DFT results

## NbO2I (Ama2)
r2SCAN+rVV10 results
unit cell volume: 309.0 Å³
number of formula units Z: 4
volume per atom: 19.31 Å³

## Ga4Co3Mn (P4/mmm)
MS2 results
remark: doubtful
unit cell volume (8 atoms): 96.06 Å³

## In2Ag (Fm-3m)
DFT (PBEsol) results
unit cell volume (Z = 4): 283.0 Å³

## ReNa2I6 (P-31m)
rVV10 results
remark: not the ground state
unit cell volume (Z = 1): 333.7 Å³

## In4ScN5 (I-4m2)
r2SCAN meta-GGA results
unit cell volume: 307.2 Å³
number of formula units Z: 2

## Rh2K3 (P-1)
r2SCAN meta-GGA results
unit cell volume (30 atoms): 1486 Å³

## ordered In0.625Al0.375As0.5Sb0.5 (R3m)
r2SCAN meta-GGA results
unit cell volume (hexagonal axes): 1420 Å³
number of atoms in the cell: 48

## Al4Fe5V (P4/mmm)
r2SCAN meta-GGA results
unit cell volume: 123.7 Å³
number of formula units Z: 1